Within r2SCANh, TlAg15Ga16Se24S8 (P1) is found to have a formation energy from the elements of -0.60 eV/atom.
Within DFT (PBEsol), ordered Mo0.25W0.75Pt (Fmm2) is found to have a formation energy from the elements of -0.30 eV/atom.
Ba3Pd7Al2 (R-3m) was studied in r2SCAN meta-GGA, where its formation energy from the elements equals -0.72 eV/atom.
Within r2SCAN meta-GGA, Mn4SnSb3 (P-6m2) is found to have a formation energy from the elements of -0.18 eV/atom.